r2SCAN meta-GGA gives CuAlSeS (#9) (remark: signs depend on the cell's orientation) a piezo constant e11 of -0.13 C m⁻², a piezo constant e12 of -0.02 C m⁻², a piezo constant e13 of -0.02 C m⁻², a piezo constant e15 of -0.10 C m⁻², a piezo constant e24 of 0.10 C m⁻² and a piezo constant e26 of 0.00 C m⁻².
r2SCAN+rVV10 and r2SCAN predicts that Au₂In₂Se₃S (#5) (remark: signs depend on the cell's orientation) has a piezo constant e34 of -0.18 C m⁻² and a piezo constant e36 of -0.02 C m⁻².
r2SCAN meta-GGA gives MgInGaO4 (R3m) (remark: signs depend on the cell's orientation) a piezo constant e15 of 0.18 C m⁻², a piezo constant e22 of 0.19 C m⁻², a piezo constant e31 of 0.24 C m⁻² and a piezo constant e33 of -0.88 C m⁻².
r2SCAN+U and HSE06 gives V3Mo(PO4)6 (P1) (remark: signs depend on the cell's orientation) a piezo constant e11 of -0.06 C m⁻², a piezo constant e12 of -0.07 C m⁻², a piezo constant e13 of -0.01 C m⁻², a piezo constant e14 of -0.06 C m⁻², a piezo constant e15 of 0.11 C m⁻² and a piezo constant e16 of 0.13 C m⁻².
r2SCAN meta-GGA gives Mg₃SeS₂ (#9) (remark: signs depend on the cell's orientation) a piezo constant e11 of 0.22 C m⁻², a piezo constant e12 of -0.23 C m⁻², a piezo constant e13 of 0.00 C m⁻², a piezo constant e15 of 0.16 C m⁻², a piezo constant e24 of 0.16 C m⁻² and a piezo constant e26 of -0.23 C m⁻².
r2SCAN+rVV10 and r2SCAN gives ordered SnSe₀.₅S₁.₅ (#8) (remark: signs depend on the cell's orientation) a piezo constant e31 of -0.01 C m⁻², a piezo constant e32 of 0.06 C m⁻², a piezo constant e33 of -0.08 C m⁻² and a piezo constant e35 of 0.01 C m⁻².
r2SCAN+U and HSE06 predicts that tin niobium molybdenum oxide (SnNbMoO₆) (#102) (remark: signs depend on the cell's orientation) has a piezo constant e15 of 0.47 C m⁻², a piezo constant e31 of 0.48 C m⁻² and a piezo constant e33 of 0.02 C m⁻².
r2SCAN meta-GGA gives hexagonal chromium disilicide (remark: signs depend on the cell's orientation) a piezo constant e14 of -0.26 C m⁻².
r2SCAN meta-GGA gives InGeNbO₆ (#102) (remark: signs depend on the cell's orientation) a piezo constant e15 of 0.58 C m⁻², a piezo constant e31 of 0.52 C m⁻² and a piezo constant e33 of 0.49 C m⁻².
r2SCAN+rVV10 and r2SCAN gives Ga2S3 (I41md) (remark: signs depend on the cell's orientation) a piezo constant e15 of -0.09 C m⁻², a piezo constant e31 of -0.13 C m⁻² and a piezo constant e33 of 0.05 C m⁻².
r2SCAN meta-GGA predicts that Ag₂SnSiS₄ (#31) (remark: signs depend on the cell's orientation) has a piezo constant e15 of 0.14 C m⁻², a piezo constant e24 of -0.22 C m⁻², a piezo constant e31 of 0.01 C m⁻², a piezo constant e32 of -0.14 C m⁻² and a piezo constant e33 of 0.45 C m⁻².
r2SCAN+rVV10 and r2SCAN gives rubidium mercury tin telluride (Rb₂HgSnTe₄) (#121) (remark: signs depend on the cell's orientation) a piezo constant e14 of 0.13 C m⁻² and a piezo constant e36 of 0.06 C m⁻².
r2SCAN+rVV10 and r2SCAN predicts that Ag₂HgGeTe₂S₂ (#5) (remark: signs depend on the cell's orientation) has a piezo constant e14 of 0.12 C m⁻², a piezo constant e16 of -0.32 C m⁻², a piezo constant e21 of -0.17 C m⁻², a piezo constant e22 of -0.02 C m⁻², a piezo constant e23 of 0.23 C m⁻² and a piezo constant e25 of 0.20 C m⁻².
r2SCAN meta-GGA predicts that ordered FeAs₀.₅P₁.₅ (#6) (remark: signs depend on the cell's orientation) has a piezo constant e31 of -0.05 C m⁻², a piezo constant e32 of -0.09 C m⁻², a piezo constant e33 of -0.10 C m⁻² and a piezo constant e35 of 0.00 C m⁻².
r2SCAN meta-GGA gives copper gold gallium oxide (CuAuGa₂O₄) (#187) (remark: signs depend on the cell's orientation) a piezo constant e22 of -0.05 C m⁻².
r2SCAN+U and PBEsol+U gives MnTiVSe4 (Cm) (remark: signs depend on the cell's orientation) a piezo constant e11 of -0.60 C m⁻², a piezo constant e12 of 0.06 C m⁻², a piezo constant e13 of 0.05 C m⁻², a piezo constant e15 of 0.22 C m⁻², a piezo constant e24 of -0.29 C m⁻² and a piezo constant e26 of -0.26 C m⁻².